Calculated properties

According to DFT-PBEsol, Cd3S2Se3TeZn3 [Pm] has a conventional cell volume of 299.1 Å³, a number of formula units Z of 1 and a volume per atom of 24.92 Å³.
According to DFT-r2SCAN, half-Heusler CoNbSb has a conventional cell volume (12 atoms) of 210.4 Å³.
At the DFT-r2SCAN level, V2FePt6 [P-62m] (remark: not the ground state) shows a conventional cell volume (Z = 1) of 130.0 Å³.
According to DFT (LDA), SSb2SeTe [P2/m] has a conventional cell volume (10 atoms) of 266.9 Å³.
At the r2SCAN+rVV10 level, Ni3OSe5 [R3] shows a conventional cell volume (hexagonal axes) of 453.8 Å³ and a number of atoms in the cell of 27.
At the r2SCAN+rVV10 level, CaAgSn2Te4 [P2/m] shows a conventional cell volume of 238.6 Å³ and a number of formula units Z of 1.
At the rVV10 level, Pb2Bi2STe4 [R3m] shows a conventional cell volume (hexagonal axes) of 945.1 Å³, a number of formula units Z of 3 and a volume per atom of 35.00 Å³.
According to DFT-r2SCAN, delta-AuSn [P63/mmc] has a conventional cell volume (4 atoms) of 92.07 Å³.
According to PET-OMAD-S (machine-learned potential), AlCuIr [F-43m] has a conventional cell volume (12 atoms) of 178.5 Å³.
At the HSE12 level, L12 NbRh3 shows a conventional cell volume of 56.55 Å³ and a number of formula units Z of 1.
At the DFT-HSE06 level, Cs2Na2Se4Zr [C222] shows a conventional cell volume (18 atoms) of 696.3 Å³.
According to DFT-r2SCAN, BiLa2O4Th [P4/mmm] has a conventional cell volume (Z = 1) of 161.0 Å³.
At the DFT-r2SCAN level, Ba2MgMoO6 [Fm-3m] shows a conventional cell volume of 530.5 Å³ and a number of atoms in the cell of 40.
At the DFT-r2SCAN level, Ga2In3Mg4 [C2/m] shows a conventional cell volume of 393.7 Å³ and a number of formula units Z of 2.
According to DFT-r2SCAN, cubic hafnium dioxide has a conventional cell volume (Z = 4) of 127.5 Å³.
At the PET-OMAD-S (machine-learned potential) level, Ag3Zn [Pm-3m] shows a conventional cell volume of 63.53 Å³, a number of formula units Z of 1 and a volume per atom of 15.88 Å³.
At the PET-OMat-S+D3(BJ) (machine-learned potential) level, B3InN4 [Imm2] shows a conventional cell volume (16 atoms) of 185.5 Å³.
At the DFT-r2SCAN level, Ga2LiNaS4 [I-4] shows a conventional cell volume of 346.2 Å³ and a number of formula units Z of 2.
According to r2SCAN+U, CoMnO2 [I-42d] has a conventional cell volume (Z = 4) of 200.5 Å³.
At the DFT-r2SCAN level, Cu5In7La [Imm2] shows a conventional cell volume of 497.6 Å³, a number of formula units Z of 2 and a volume per atom of 19.14 Å³.
At the DFT-r2SCAN level, Hf8Pd3In [P4/mmm] shows a conventional cell volume (Z = 1) of 239.8 Å³.
At the DFT-PBE level, BaAu4P2 [R-3m] shows a conventional cell volume (hexagonal axes) of 451.3 Å³ and a number of atoms in the cell of 21.
According to DFT-r2SCAN, vanadium(II) oxide [Cmcm] has a conventional cell volume (Z = 8) of 155.8 Å³.
At the DFT-PBEsol level, tantalum(V) oxide [Cmmm] shows a conventional cell volume of 192.7 Å³, a number of atoms in the cell of 14 and a volume per atom of 13.77 Å³.
At the rMS-RPBEl level, khatyrkite (Al2Cu) shows a conventional cell volume of 176.8 Å³ and a number of formula units Z of 4.
At the DFT-HSE06 level, CoTa2 [I4/mcm] shows a conventional cell volume (Z = 4) of 182.9 Å³.
According to DFT-r2SCAN, GeN [Pnnm] has a conventional cell volume of 117.8 Å³, a number of formula units Z of 4 and a volume per atom of 14.73 Å³.
According to DFT-PBEsol, CuAu-ordered GaAlAs2 [P-4m2] has a conventional cell volume (4 atoms) of 91.26 Å³.
At the DFT-r2SCAN level, Cd3Ti4 [P6/mmm] (remark: doubtful) shows a conventional cell volume (Z = 1) of 131.1 Å³ and a volume per atom of 18.73 Å³.
According to DFT-PBEsol, Zr4NiCu3 [P4/mmm] has a conventional cell volume of 132.4 Å³ and a number of atoms in the cell of 8.
At the DFT-PBEsol level, Ir2RhW [Cmcm] shows a conventional cell volume of 226.4 Å³ and a number of atoms in the cell of 16.
At the optB86b-vdW level, Sn2Te [Cmcm] shows a conventional cell volume (Z = 4) of 435.7 Å³ and a volume per atom of 36.31 Å³.